Calculated properties

Q: What does HSE06 give for Ca on Al's site next to N on O's site in alpha-Al2O3 (R-3c)?
A: The binding energy (positive if they attract) (Fermi level at mid-gap) is -0.96 eV, the binding energy (positive if they attract) (Fermi level at the conduction band's bottom) is -1.08 eV and the binding energy (positive if they attract) (between neutral defects) is 1.45 eV.

Q: What does r²SCAN give for C on B's site next to C on N's site in h-BN (P63/mmc)?
A: The binding energy (positive if they attract) (C_B(+1) + C_N(0) → C_B–C_N(+1)) is 1.10 eV, the binding energy (positive if they attract) (C_B(+1) + C_N(-1) → C_B–C_N(0)) is 2.85 eV and the binding energy (positive if they attract) (C_B(0) + C_N(-1) → C_B–C_N(-1)) is 1.19 eV.

Q: What does r²SCAN give for Sr on Hf's site next to Zr on Hf's site in monoclinic HfO2 (P21/c) (remark: the host may rearrange around Sr_Hf–Zr_Hf(+2); the host may rearrange around Sr_Hf(+2))?
A: The binding energy (positive if they attract) (Sr_Hf(+2) + Zr_Hf(0) → Sr_Hf–Zr_Hf(+2)) is -0.22 eV.

Task: estimate the HSE06 result for substitutional O on the F site paired with substitutional Y on the Ca site ($\mathrm{O_{F}}$–$\mathrm{Y_{Ca}}$) in fluorite CaF$_2$ (remark: the host may rearrange around O_F–Y_Ca(-2); the host may rearrange around Y_Ca(-1)).
Answer: binding energy (positive if they attract) (O_F(-1) + Y_Ca(-1) → O_F–Y_Ca(-2)) 0.03 eV

Q: What does r²SCAN give for the C interstitial paired with the N interstitial ($\mathrm{C_{i}}$–$\mathrm{N_{i}}$) in diamond cubic Si (Fd-3m)?
A: The binding energy (positive if they attract) (C_i(0) + N_i(0) → C_i–N_i(0)) is 3.33 eV and the binding energy (positive if they attract) (C_i(0) + N_i(-1) → C_i–N_i(-1)) is 3.29 eV.

Task: estimate the HSE06 result for F on O's site next to N on O's site in MgO (Fm-3m).
Answer: binding energy (positive if they attract) (F_O(+1) + N_O(+1) → F_O–N_O(+2)) -0.38 eV, binding energy (positive if they attract) (F_O(+1) + N_O(0) → F_O–N_O(+1)) 0.08 eV and binding energy (positive if they attract) (F_O(+1) + N_O(-1) → F_O–N_O(0)) 0.54 eV

Q: What does PBE0 give for substitutional Zn on the In site paired with substitutional Zr on the In site ($\mathrm{Zn_{In}}$–$\mathrm{Zr_{In}}$) in cubic In$_2$O$_3$ (remark: the host may rearrange around Zn_In(+1))?
A: The binding energy (positive if they attract) (Zn_In(+1) + Zr_In(+1) → Zn_In–Zr_In(+2)) is -0.25 eV.

Task: estimate the HSE06 result for substitutional Ga on the Hf site paired with substitutional La on the Hf site ($\mathrm{Ga_{Hf}}$–$\mathrm{La_{Hf}}$) in ordered Hf$_{0.5}$Zr$_{0.5}$O$_2$ (Pc) (an ordered alloy).
Answer: binding energy (positive if they attract) (Fermi level at mid-gap) 0.11 eV